r²SCAN with HSE06 band edges gives Al_N in Al2(CN2)3 (R-3c, no. 167) (equilibrated with the crystal's decomposition phases) (remark: further charges may be stable) an E_form at the VBM (q = +4) of -2.10 eV, an E_form at the VBM (q = +3) of 0.04 eV, an E_form at the VBM (q = +2) of 2.20 eV, an E_form at the VBM (q = +1) of 5.12 eV, an E_form at the VBM (q = 0) of 8.06 eV and an E_form at the VBM (q = -1) of 11.26 eV. r²SCAN predicts that barite-type CaSO4 has a calculated smallest direct gap of 6.99 eV.